DFT results

With r2SCAN meta-GGA, we obtain for Sc$_6$SbS$_5$ in No. 12 an elastic tensor component C$_{11}$ of 166 GPa, an elastic tensor component C$_{12}$ of 52.9 GPa, an elastic tensor component C$_{13}$ of 70.3 GPa, an elastic tensor component C$_{22}$ of 165 GPa, an elastic tensor component C$_{23}$ of 70.1 GPa and an elastic tensor component C$_{33}$ of 150 GPa. Calculations on Nb vacancy in Sr2NbN3 in C2/c (in the growth that favours it most) with r2SCAN with HSE06 band edges yield a defect formation energy of the -4 charge state for E$_F$ at the valence band edge of 14.26 eV and a defect formation energy of the -5 charge state for E$_F$ at the valence band edge of 17.04 eV. Calculations on C$_{12}$H$_{14}$N$_4$O$_2$ in No. 14 with r2SCAN+rVV10 yield a nearest-neighbour C–H distance of 1.08 Å, a nearest-neighbour C–O distance of 1.22 Å and a nearest-neighbour C–N distance of 1.33 Å. With r2SCAN and r2SCAN+rVV10, we obtain for AgTeS in No. 1 an ε$_∞$ of 16.4, a lattice contribution to the static dielectric constant of 31.6, a refractive index of 4.05, a birefringence magnitude of 1.269, a sub-gap reflectivity R of 0.365 and an electronic polarizability volume of 14.5 Å³ per formula unit.